Simulation summary

ZnBe2N2 [I4/mmm] / r2SCANh / cell volume (Z = 2) 100.3 Å³
Cs2CaZn2Se2S2 [C2/m] / WC / cell volume 487.3 Å³ / number of formula units Z 2 / volume per atom 27.07 Å³
MgPb2S2Se [Immm] / LAK / unit cell volume (Z = 2) 307.1 Å³
cubic LaCu3B [Pm-3m, cubic] / r²SCAN / cell volume V 76.00 Å³ / number of atoms in the cell 5 / volume per atom 15.20 Å³
hexagonal YNbSe4 [P-6m2, hexagonal] / PBE+D3(BJ) / cell volume 143.0 Å³ / number of formula units Z 1 / volume per atom 23.83 Å³
rhombohedral InLaS2 [R-3m, rhombohedral] / r²SCAN / cell volume (hexagonal axes, 12 atoms) 330.7 Å³
triclinic La4Bi2O9 [P1, triclinic] / HSE / conventional cell volume (15 atoms) 298.5 Å³
Cs3AlGa2Bi3H3 [R3] / GGA-PBEsol / volume of the unit cell (hexagonal axes) 1048 Å³ / number of formula units Z 3 / volume per atom 29.10 Å³
monoclinic Mg4ZnO5 [C2/m, monoclinic] / rigid-ion Morse (force field) / unit cell volume 188.6 Å³ / number of formula units Z 2
cubic KAuGe [P2_13, cubic] / r²SCAN / unit-cell volume 327.5 Å³ / number of formula units Z 4 / volume per atom 27.29 Å³
YRuGa [P-62m] / r2SCAN+SOC / cell volume V 166.3 Å³ / number of atoms in the cell 9
CuPt-ordered In2PAs [R3m, rhombohedral] / GGA-PBEsol / unit cell volume (hexagonal axes) 319.5 Å³ / number of formula units Z 3
rhombohedral Ni3Cu3In2 [R-3m, rhombohedral] / r²SCAN / unit cell volume (hexagonal axes, Z = 3) 317.0 Å³ / volume per atom 13.21 Å³
orthorhombic GaScAlN3 [Imm2, orthorhombic] / LDA / volume of the unit cell 113.9 Å³ / number of atoms in the cell 12 / volume per atom 9.496 Å³
tetragonal Hf2Hg [I4/mmm, tetragonal] / r2SCAN+rVV10 / cell volume V (6 atoms) 127.1 Å³
Hg3Te2I2 [C2] / r2SCAN+rVV10 / volume of the conventional unit cell 518.3 Å³ / number of atoms in the cell 14 / volume per atom 37.02 Å³
orthorhombic Ag2Au4Ga [Cmmm, orthorhombic] / r²SCAN / unit-cell volume (14 atoms) 255.8 Å³
orthorhombic GeMoAs2F4 [Amm2, orthorhombic] / PBE+D3(BJ) (remark: doubtful) / cell volume V 325.2 Å³ / number of formula units Z 2
orthorhombic Ge3SnO8 [Pmmm, orthorhombic] / GGA-PBEsol / cell volume V 121.7 Å³ / number of formula units Z 1
monoclinic PbCd4Te2Se3 [Cm, monoclinic] / HSE / unit cell volume 660.5 Å³ / number of atoms in the cell 20 / volume per atom 33.03 Å³
Cd3MgS3Se [R3m] / r²SCAN / unit cell volume (hexagonal axes, 24 atoms) 612.2 Å³
orthorhombic NiAuSn8 [C222, orthorhombic] / vdW-DF-cx / unit cell volume 487.1 Å³ / number of formula units Z 2 / volume per atom 24.36 Å³
orthorhombic Hf4TeS [Amm2, orthorhombic] / GGA-PBEsol / cell volume V 1000 Å³ / number of formula units Z 8
tetragonal InGaScN3 [I4mm, tetragonal] / GGA-PBE / cell volume 144.8 Å³ / number of formula units Z 2
Rh2CoBi [I4/mmm] / HSE (remark: doubtful: it relaxed to a cell whose proportions differ from the given one's by over 8%) / unit cell volume 125.2 Å³ / number of atoms in the cell 8
monoclinic La2MnVO6 [P2_1/c, monoclinic] / r2SCAN+U / unit cell volume (Z = 2) 250.2 Å³
BiInO3 [Pnma] / GAM / unit cell volume 291.8 Å³ / number of atoms in the cell 20
tetragonal Ta [I4/mmm, tetragonal] / GGA-PBE / volume of the unit cell 37.27 Å³ / number of atoms in the cell 2
orthorhombic Tl2HgSe2 [Pbam, orthorhombic] / GGA-PBEsol / unit cell volume 291.3 Å³ / number of atoms in the cell 10 / volume per atom 29.13 Å³
monoclinic Sr2YScAu4Zn4 [C2/m, monoclinic] / HISS / unit cell volume (24 atoms) 543.7 Å³
tetragonal BaSr3Fe2Ti2O12 [P4/mmm, tetragonal] / r2SCAN+U / volume of the unit cell 238.8 Å³ / number of formula units Z 1
orthorhombic TlPbLaF6 [Cmcm, orthorhombic] / r²SCAN / cell volume V (36 atoms) 649.1 Å³ / volume per atom 18.03 Å³